Simulation summary

At the HSE level, carbon on the silicon site in amorphous Si40N40O20 (remark: this method missed its lab check in oxides; a learned potential made the glass) shows a standard deviation of the vertical 0 → -1 trap level above the valence band edge, taken over sites of 0.74 eV and a standard deviation of the vertical -1 → 0 trap level above the valence band edge, taken over sites of 0.59 eV.
According to HSE, tin on the silicon site in amorphous O66.67Hf16.67Si16.67 (remark: this method missed its lab check; a learned potential made the glass) has a standard deviation of the vertical +1 → 0 trap level above the valence band edge, taken over sites of 0.25 eV, a standard deviation of the vertical -1 → 0 trap level above the valence band edge, taken over sites of 0.52 eV, a standard deviation of the vertical -1 → -2 trap level above the valence band edge, taken over sites of 0.55 eV and a standard deviation of the vertical -2 → -1 trap level above the valence band edge, taken over sites of 0.19 eV.
At the HSE level, calcium on the silicon site in amorphous N57.14Si42.86 (remark: this method missed its lab check in oxides; a learned potential made the glass) shows a standard deviation of the vertical -1 → -2 trap level above the valence band edge, taken over sites of 0.46 eV.
At the HSE level, antimony on the aluminum site in amorphous O60Al40 (remark: this method missed its lab check; a learned potential made the glass) shows a standard deviation of the vertical +2 → +1 trap level above the valence band edge, taken over sites of 0.38 eV, a standard deviation of the vertical +1 → +2 trap level above the valence band edge, taken over sites of 0.27 eV, a standard deviation of the vertical +1 → 0 trap level above the valence band edge, taken over sites of 0.17 eV, a standard deviation of the vertical 0 → +1 trap level above the valence band edge, taken over sites of 0.56 eV and a standard deviation of the vertical -1 → 0 trap level above the valence band edge, taken over sites of 0.54 eV.
According to HSE, sulfur on the gallium site in amorphous O60Ga40 (remark: this method missed its lab check; a learned potential made the glass) has a standard deviation of the vertical +2 → +1 trap level above the valence band edge, taken over sites of 0.42 eV and a standard deviation of the vertical 0 → +1 trap level above the valence band edge, taken over sites of 0.35 eV.
At the HSE level, interstitial Au in amorphous InGaZnO4 (remark: this method missed its lab check; a learned potential made the glass; often inside a band) shows a standard deviation of the vertical +2 → +3 trap level above the valence band edge, taken over sites of 0.36 eV.
According to HSE, gadolinium on the yttrium site in amorphous O60Y40 (remark: this method missed its lab check; a learned potential made the glass) has a standard deviation of the vertical +1 → 0 trap level above the valence band edge, taken over sites of 0.03 eV.
According to HSE, an oxygen interstitial in amorphous O63.64La18.18Si18.18 (remark: this method missed its lab check; a learned potential made the glass; only 3 of 6 sites gave a value) has a standard deviation of the vertical -2 → -1 trap level above the valence band edge, taken over sites of 0.19 eV.
At the HSE level, Mo on Si's site in amorphous Si4O5N2 (remark: this method missed its lab check in oxides; a learned potential made the glass; HSE06 spreads holes too much in silica) shows a standard deviation of the vertical +2 → +1 trap level above the valence band edge, taken over sites of 0.52 eV, a standard deviation of the vertical +1 → 0 trap level above the valence band edge, taken over sites of 0.42 eV, a standard deviation of the vertical 0 → +1 trap level above the valence band edge, taken over sites of 0.49 eV, a standard deviation of the vertical 0 → -1 trap level above the valence band edge, taken over sites of 0.17 eV and a standard deviation of the vertical -1 → 0 trap level above the valence band edge, taken over sites of 0.67 eV.
According to HSE, tellurium on the hafnium site in amorphous O66.67Hf33.33 (remark: this method missed its lab check; a learned potential made the glass; only 2 of 6 sites gave a value) has a standard deviation of the vertical 0 → -1 trap level above the valence band edge, taken over sites of 0.13 eV.
According to HSE, C on Si's site in amorphous SiO2 (remark: this method missed its lab check; a learned potential made the glass; HSE06 spreads holes too much in silica) has a standard deviation of the vertical +1 → 0 trap level above the valence band edge, taken over sites of 0.15 eV, a standard deviation of the vertical -1 → 0 trap level above the valence band edge, taken over sites of 0.53 eV and a standard deviation of the vertical -2 → -1 trap level above the valence band edge, taken over sites of 1.02 eV.
According to HSE, interstitial C in amorphous Ta2O5 (remark: this method missed its lab check; a learned potential made the glass; only 2 of 6 sites gave a value) has a standard deviation of the vertical +3 → +2 trap level above the valence band edge, taken over sites of 0.98 eV and a standard deviation of the vertical 0 → -1 trap level above the valence band edge, taken over sites of 0.24 eV.
According to HSE, phosphorus on the oxygen site in amorphous O66.67Sn33.33 (remark: this method missed its lab check; a learned potential made the glass; only 3 of 6 sites gave a value) has a standard deviation of the vertical -1 → 0 trap level above the valence band edge, taken over sites of 0.42 eV.
At the HSE level, silver at an interstitial site in amorphous O71.43Nb28.57 (remark: this method missed its lab check; a learned potential made the glass; often inside a band) shows a standard deviation of the vertical +1 → +2 trap level above the valence band edge, taken over sites of 0.16 eV.
At the HSE level, potassium at an interstitial site in amorphous O66.67Te33.33 (remark: this method missed its lab check; a learned potential made the glass; only 3 of 6 sites gave a value) shows a standard deviation of the vertical 0 → +1 trap level above the valence band edge, taken over sites of 0.38 eV.
At the HSE level, a titanium interstitial in amorphous O66.67Ti33.33 (remark: this method missed its lab check; a learned potential made the glass; only 3 of 6 sites gave a value) shows a standard deviation of the vertical +2 → +3 trap level above the valence band edge, taken over sites of 0.10 eV.
According to HSE, calcium at an interstitial site in amorphous O60La40 (remark: this method missed its lab check; a learned potential made the glass; only 2 of 4 sites gave a value) has a standard deviation of the vertical +1 → +2 trap level above the valence band edge, taken over sites of 0.30 eV.
At the HSE level, calcium on the indium site in amorphous O60In40 (remark: this method missed its lab check; a learned potential made the glass; only 2 of 6 sites gave a value) shows a standard deviation of the vertical -1 → 0 trap level above the valence band edge, taken over sites of 0.02 eV.
According to HSE, boron on the hafnium site in amorphous O63.64La18.18Hf18.18 (remark: this method missed its lab check; a learned potential made the glass; only 3 of 6 sites gave a value) has a standard deviation of the vertical 0 → -1 trap level above the valence band edge, taken over sites of 0.10 eV.
According to HSE, an aluminum interstitial in amorphous Al42.86O42.86N14.29 (remark: this method missed its lab check in oxides; a learned potential made the glass) has a standard deviation of the vertical +2 → +3 trap level above the valence band edge, taken over sites of 1.16 eV and a standard deviation of the vertical +1 → +2 trap level above the valence band edge, taken over sites of 0.85 eV.